Computed values

At the DFT-r2SCAN level, Ti4ZnPbC2 [P-6m2] shows a cell volume V of 117.3 Å³ and a number of formula units Z of 1.

At the PET-OMat-S (machine-learned potential) level, Ni3Sn2Bi2 [Cm] shows a cell volume (Z = 2) of 276.5 Å³.

At the DFT-PBEsol level, tetragonal HfCu4Zn4 [I4/mmm] shows a unit-cell volume of 244.0 Å³ and a number of atoms in the cell of 18.

According to r²SCAN+rVV10, tetragonal Cs2CrSnCl6 [I4/mmm] has a unit cell volume (20 atoms) of 580.4 Å³.

According to HSEsol, tetragonal Ga2SiTe [I-42d] has a volume of the conventional unit cell of 403.7 Å³ and a number of formula units Z of 4.

At the r²SCAN+rVV10 level, Tl2LaAcSe4 [P2/m] shows a unit cell volume (8 atoms) of 262.1 Å³.

At the DFT-HSE06 level, monoclinic wolframite-type CuWO4 [P2/c] (remark: not the ground state) shows a volume of the unit cell of 131.8 Å³ and a number of formula units Z of 2.

According to AM05, hexagonal LiCa2AgP2 [P-6m2] has a unit cell volume of 117.6 Å³ and a number of formula units Z of 1.